Computed values

Crystal & Symmetry & Case & Method & Remark & Result \\
\hline
Na$_{8}$GeAs$_{4}$ & Fd$\bar{3}$m, cubic & interstitial Na (Na$_{i}$) & DFT-HSE06 & further charges may be stable & transition level above valence band (+1/0) 0.68 eV; transition level below conduction band (+1/0) 0.02 eV \\
GaAl$_{3}$P$_{4}$ & P$\bar{4}$3m, cubic & - & r2SCAN shifted to the HSE06 gap & - & refractive index at long wavelengths 2.77; electronic permittivity 7.67; refractive index at 589 nm 2.98; onset of direct absorption at 1 per μm 3.29 eV; calculated onset above band gap 0.98 eV; onset of direct absorption at 10 per μm 3.87 eV \\
Ba$_{4}$MgSi$_{2}$N$_{6}$ & Fddd, orthorhombic & missing N atom (v$_{N}$), site 32h at 0.09 0.37 0.44 & r2SCAN with HSE06 band edges & further charges may be stable & zero phonon line (electron capture at charge +2) 1.62 eV; relaxation energy (electron capture at charge +2) 0.70 eV; mean phonon energy (electron capture at charge +2) 55 meV; lower bound on the Huang Rhys factor (electron capture at charge +2) 12.7; classical barrier to nonradiative capture (electron capture at charge +2) 0.31 eV; emission peak if radiative (electron capture at charge +2) 0.93 eV \\
KGaCl$_{4}$ & Pnna, orthorhombic & - & r2SCAN+rVV10 & - & shear modulus 6.8 GPa; Young's modulus 17.7 GPa; Poisson ratio 0.30; density 2.50 g/cm³; hydrostatic bulk modulus 14.0 GPa; universal anisotropy index 1.5 \\
Ca2Ta2O7 & C2/m & Ta on Ca's site & r2SCAN with HSE06 band edges & - & zero phonon line (hole capture at charge +2) 3.85 eV; relaxation energy (hole capture at charge +2) 0.95 eV; mean phonon energy (hole capture at charge +2) 86 meV; lower bound on the Huang Rhys factor (hole capture at charge +2) 11.0; classical barrier to nonradiative capture (hole capture at charge +2) 2.23 eV; emission peak if radiative (hole capture at charge +2) 2.91 eV \\
Hf$_{7}$C$_{3}$ & R$\bar{3}$m, rhombohedral & Hf-site Zr (Zr$_{Hf}$) (site 4 of 4), 1 in 28 & MS0 & - & density of states within about 0.4 eV of the Fermi level 0.557 states/eV per atom \\
Sc$_{4}$Rh$_{2}$Pt$_{3}$ & C2/m, monoclinic & - & DFT-r2SCAN & - & energy of formation -1.09 eV/atom \\
LaMg$_{2}$Ir & Cmcm, orthorhombic & - & DFT-r2SCAN & - & mean Bader basin volume (La) 25.5 Å³; mean Bader basin volume (Mg) 11.4 Å³; mean Bader basin volume (Ir) 43.6 Å³ \\
Hf$_{4}$Ga$_{3}$Si$_{5}$ & Cm, monoclinic & - & DFT-PBEsol & - & lowest optical phonon at the zone centre (negative if imaginary) 86.66 cm⁻¹ \\
VO & Pbcm, orthorhombic & temperature: 300, grain: 20 & Boltzmann equation in r2SCAN & - & mean width of the phonons, as a share of their frequency, at 300 K by the Boltzmann equation in r2SCAN 0.77 %; share of the lattice thermal conductivity that is tunnelling between modes at 300 K by the Boltzmann equation in r2SCAN 0.52 % \\
tetragonal BaMoO$_{4}$ & - & interstitial H (H$_{i}$) & DD-RSH-CAM & - & transition level above valence band (+1/0) 5.30 eV; transition level below conduction band (+1/0) 2.15 eV; transition level above valence band (0/-1) 6.39 eV; transition level below conduction band (0/-1) 1.05 eV \\
Cu$_{3}$Ni$_{2}$RhO$_{6}$ & C2/m, monoclinic & - & r2SCAN+U & - & elastic constant (C11) 194 GPa; elastic constant (C12) 83.8 GPa; elastic constant (C13) 118 GPa; elastic constant (C22) 193 GPa; elastic constant (C23) 119 GPa; elastic constant (C33) 458 GPa \\